Formula & Symmetry & Functional & Remark & Result \\
\hline
europium manganese antimonide (EuMn$_{2}$Sb$_{2}$) & No. 164 & PET-OMat-S (machine-learned potential) & not the ground state & lowest optical phonon frequency at Γ (imaginary shown as negative) 54.79 cm^-1 \\
uranium hafnium selenide (UHf$_{2}$Se$_{6}$) & No. 12 & r²SCAN+rVV10 & - & μ_U 1.97 Bohr magnetons \\
strontium platinum ruthenium oxide (Sr$_{2}$PtRuO$_{6}$) & No. 12 & DFT-r2SCAN & - & Curie temperature T$_{C}$ 93 K; mean-field ordering temperature 203 K; Θ$_{CW}$ -90 K; energy span of the magnon dispersion 208 meV \\
zinc gallium aluminum oxide (ZnGaAlO$_{4}$) & No. 82 & optB86b-vdW & - & computed E$_{gap}$ 2.7 eV \\